Computed values

| Formula | Space group | Functional | Result |
|---|---|---|---|
| AgS2 | Pnnm | DFT-r2SCAN | cell volume 120.9 Å³; number of atoms in the cell 6 |
| Ag2BC2 | I4/mmm | optB86b-vdW | cell volume 124.6 Å³; number of formula units Z 2 |
| CsCdInTe3 | C2/c | SCAN | cell volume 3925 Å³; number of formula units Z 16 |
| CdI2 | P42/nmc | rVV10 | cell volume 245.8 Å³; number of formula units Z 2; volume per atom 40.96 Å³ |
| LaAuZn2Ge | I4mm | DFT-r2SCAN | cell volume (10 atoms) 201.7 Å³ |
| GaAl2B2N5 | Imm2 | PET-OMAD-S (machine-learned potential) | cell volume 172.5 Å³; number of formula units Z 2; volume per atom 8.627 Å³ |
| Ti4Nb4Mo4CoCu3 | P-43m | DFT-PBEsol | cell volume 240.3 Å³; number of formula units Z 1 |
| BeAg2SnTe2S2 | C2 | DFT-r2SCAN | cell volume 407.3 Å³; number of formula units Z 2 |
| W4Os | I4/m | DFT-r2SCAN | cell volume (10 atoms) 155.9 Å³ |
| B4AsP3 | P-43m | DFT-r2SCAN | cell volume 97.00 Å³; number of formula units Z 1 |
| Mg4Cd4S4TeSe3 | I4/mmm | DFT-HSE06 | cell volume 680.7 Å³; number of formula units Z 2 |
| TiSn3O8 | I-42m | PET-OMAD-S (machine-learned potential) | cell volume 264.4 Å³; number of atoms in the cell 24; volume per atom 11.02 Å³ |
| NbSiC | P4/nmm | PET-MAD-S 1.6 (machine-learned potential) | cell volume (6 atoms) 72.02 Å³ |
| rutile TeO2 | - | DFT-PBE | cell volume 92.28 Å³; number of formula units Z 2 |
| LaMnNbO6 | P312 | MS0 | cell volume 117.8 Å³; number of atoms in the cell 9 |
| Cd2ZnSTe2 | Imm2 | DFT-PBEsol | cell volume (Z = 2) 343.4 Å³ |